| Formula | Space group | Case | Theory | Result |
|---|---|---|---|---|
| C17H13BrO2Se | P-1 | - | HSE06 hybrid DFT | calculated E_gap 3.4 eV |
| CsCl-type ScCd | - | neutral scandium vacancy, Sc-rich | r2SCAN meta-GGA | formation energy E_f 1.7 eV |
| cesium tin trichloride(001) | Pnma | - | r2SCAN+rVV10 | surface energy σ 0.1 J/m2 |
| Ag2 Pd1 Sc3 | P4/mmm | - | r2SCAN meta-GGA | real part ε_1 of the complex permittivity for 633 nm light -3.4; ε″(633 nm) 6.1 |
| Al1 Co1 Mn1 Ta1 | F-43m | - | GGA-PBEsol | formation energy -0.4 eV per atom |
| K1 Sc1 Te2 | R-3m | - | AM05 | elastic-constant Debye temperature T_D 214.6 K |
| KNa2P3O9 | P-1 | - | r2SCAN meta-GGA | bulk-to-shear modulus ratio 1.95; longitudinal wave velocity 4.60 km s⁻¹; transverse wave speed c_T 2.54 km s⁻¹; Debye sound velocity v_D 2.83 km s⁻¹; Debye temperature T_D 356 K; minimum lattice thermal conductivity 0.96 W/(m K) |
| Sr3Al2HfO9 | P-3m1 | - | r2SCAN meta-GGA | bulk modulus B 164 GPa |